Compound; Space group; System; Theory; Result
orthorhombic SrIrCo; Imma, #74; -; DFT-LDA; "density of states within about 0.2 eV of the Fermi level 1.396 states/eV per atom; spin polarisation near the Fermi level -66.39 %; largest spin moment on one atom 1.388 μB"
rhombohedral In5N4P; R3m, #160; uniaxial [11-20] strain of +2%, laterally clamped; GGA-PBEsol; "density of states within about 0.2 eV of the Fermi level 0.061 states/eV per atom; energy relative to the unstrained cell 3.609 meV/atom; uniaxial stress, positive in tension 3.481 GPa"
rhombohedral ZrRh4Ga3; R-3m, #166; -1% equibiaxial strain in (0001); r²SCAN; "density of states within about 0.2 eV of the Fermi level 0.512 states/eV per atom; energy relative to the unstrained cell 2.817 meV/atom; mean in-plane stress, positive in tension -3.020 GPa"
rhombohedral NbB3; R-3m, #166; keeping the MoB3 lattice; r2SCAN+SOC; density of states within about 0.2 eV of the Fermi level 0.374 states/eV per atom
orthorhombic ordered Ag2ZnIn0.5Ga0.5; Cmmm, #65; uniaxial [001] strain of +1.5%, laterally clamped; GGA-PBEsol; density of states within about 0.2 eV of the Fermi level 0.283 states/eV per atom
tetragonal Cu2Co2PtNi; P4/mmm, #123; +1% equibiaxial strain in (001); GGA-PBEsol; "density of states within about 0.2 eV of the Fermi level 1.144 states/eV per atom; spin polarisation near the Fermi level -69.21 %; largest spin moment on one atom 1.716 μB; energy relative to the unstrained cell 1.619 meV/atom; mean in-plane stress, positive in tension 1.998 GPa"
monoclinic Y4SnPTe2; P2/m, #10; -; GGA-PBEsol; density of states within about 0.2 eV of the Fermi level 0.332 states/eV per atom
TaRu3Al2; P4/mmm; (110) surface, 4.3 Å film; mBEEF; density of states within about 0.2 eV of the Fermi level 1.131 states/eV per atom
Nb2Zr2CN3; R-3m; -; r²SCAN; density of states within about 0.2 eV of the Fermi level 0.343 states/eV per atom
orthorhombic SrRhO3; Imma, #74; -; r2SCAN+D3(BJ)-ATM; "density of states within about 0.2 eV of the Fermi level 0.432 states/eV per atom; spin polarisation near the Fermi level -93.69 %; largest spin moment on one atom 0.552 μB"
LaIr; Cmcm; -; r²SCAN; "density of states within about 0.2 eV of the Fermi level 0.241 states/eV per atom; mean Fermi velocity 2.829 10⁵ m/s; Drude plasma energy (mean over directions) 2.027 eV; resistivity times mean free path, ρλ (mean over directions) 64.32 10⁻¹⁶ Ω m²"
tetragonal Zr2SiAsTe2; P-4m2, #115; +2.25% (001) biaxial strain, out-of-plane dimension fixed; r2SCAN+D3(BJ); "density of states within about 0.2 eV of the Fermi level 0.222 states/eV per atom; energy relative to the unstrained cell 14.23 meV/atom; mean in-plane stress, positive in tension 4.213 GPa"